First-principles data

| crystal | symmetry | system | functional | remark | average hole effective mass (HSE06) [m_e] |
|---|---|---|---|---|---|
| SrCaGe | Pnma | - | HSE06 with spin-orbit coupling where it matters, averaged at 300 K, over all directions | - | 0.50 |
| WMo2O6 | #162 | carriers: both | HSE06 with spin-orbit coupling where it matters, averaged at 300 K, over all directions | without spin-orbit coupling | 2.06 |
| Ca3AsCl3 | #221 | - | HSE06 with spin-orbit coupling where it matters, averaged at 300 K, over all directions | - | 0.55 |